Simulation summary

## ScZr2P3 [Pnma]
r2SCAN results
mean interband ε2 from 800 to 2500 nm: 11

## intermetallic Hf2FeRu [P4/mmm, tetragonal]
r2SCAN results
mean interband ε2 from 800 to 2500 nm: 28

## Y2Rh5GaB2 [P4/mbm]
r2SCAN results
mean interband ε2 from 800 to 2500 nm: 31

## intermetallic V4W5Cr [P4/mmm, tetragonal]
r2SCAN results
mean interband ε2 from 800 to 2500 nm: 33

## Ca2LaIr2 [Immm]
r2SCAN results
mean interband ε2 from 800 to 2500 nm: 22

## niobium nickel silicide (NbNi3Si2) [C2/m, monoclinic]
r2SCAN results
mean interband ε2 from 800 to 2500 nm: 36

## calcium silver zinc germanide (CaAgZnGe2) [I-4m2, tetragonal]
r2SCAN results
mean interband ε2 from 800 to 2500 nm: 12

## molybdenum phosphide (MoP2) [Cmc21, orthorhombic]
r2SCAN results
mean interband ε2 from 800 to 2500 nm: 8.8

## Pd5TlAs [P4/mmm]
r2SCAN results
mean interband ε2 from 800 to 2500 nm: 47

## scandium cobalt arsenide (ScCo2As2) [P4/nmm, tetragonal]
r2SCAN results
mean interband ε2 from 800 to 2500 nm: 24

## praseodymium manganese silicide (PrMn2Si2) [I4/mmm, tetragonal]
r2SCAN results
mean interband ε2 from 800 to 2500 nm: 20

## Nb3V2Si3 [P63/mcm]
r2SCAN results
mean interband ε2 from 800 to 2500 nm: 46

## intermetallic HfNbMn2 [P4/mmm, tetragonal]
r2SCAN results
mean interband ε2 from 800 to 2500 nm: 34

## SrNi [Cmcm]
r2SCAN results
mean interband ε2 from 800 to 2500 nm: 20

## cerium iron germanide (CeFe2Ge2) [I4/mmm, tetragonal]
r2SCAN results
mean interband ε2 from 800 to 2500 nm: 38

## zirconium lead silicide (Zr5Pb3Si) [P63/mcm, hexagonal]
r2SCAN results
mean interband ε2 from 800 to 2500 nm: 24

## strontium lanthanum arsenide (SrLa5As6) [C2/m, monoclinic]
r²SCAN+rVV10 results
mean interband ε2 from 800 to 2500 nm: 7.5

## intermetallic V3Sn [Cmcm, orthorhombic]
r2SCAN results
mean interband ε2 from 800 to 2500 nm: 38

## Hf4GeC3 [P63/mmc]
r2SCAN results
mean interband ε2 from 800 to 2500 nm: 21

## BaRhZnGa2 [P4/mmm]
r2SCAN results
mean interband ε2 from 800 to 2500 nm: 8.2

## Zr2BC [Cmcm]
r2SCAN results
mean interband ε2 from 800 to 2500 nm: 14

## Y2CoInC [P4/mmm]
r2SCAN results
mean interband ε2 from 800 to 2500 nm: 33

## Cu2Sb2Se5 [C2/m, monoclinic]
r²SCAN+rVV10 results
mean interband ε2 from 800 to 2500 nm: 11

## cobalt iridium antimonide (Co2IrSb6) [P-31m, trigonal]
r2SCAN results
mean interband ε2 from 800 to 2500 nm: 26